First-principles data

AgZnF3 in Pm-3m, holes / r²SCAN + spin-orbit coupling / S at carrier concentration 1e+18 cm⁻³ and T = 900 K: 835 μV/K / S at carrier concentration 1e+19 cm⁻³ and T = 900 K: 636 μV/K / S at carrier concentration 1e+20 cm⁻³ and T = 900 K: 438 μV/K / S at carrier concentration 1e+21 cm⁻³ and T = 900 K: 243 μV/K
Cu₂Nd₄O₇ in C2/m, holes / r²SCAN + spin-orbit coupling / S at carrier concentration 1e+18 cm⁻³ and T = 900 K: 781 μV/K / S at carrier concentration 1e+19 cm⁻³ and T = 900 K: 582 μV/K / S at carrier concentration 1e+20 cm⁻³ and T = 900 K: 384 μV/K / S at carrier concentration 1e+21 cm⁻³ and T = 900 K: 188 μV/K